Calculated properties

With r2SCAN, we obtain for Ru6AlSi5 (space group Immm) a bulk modulus K of 272 GPa.

With r2SCAN, we obtain for Mg6GaBi (space group Amm2) a bulk modulus K of 43 GPa.

Calculations on SrB2S4 (space group Cccm) with PET-OMAD-S+D3(BJ) (machine-learned potential) yield a bulk modulus K of 50 GPa.

With r2SCAN, we obtain for BaMgIn2Al (space group I-4m2) a bulk modulus K of 43 GPa.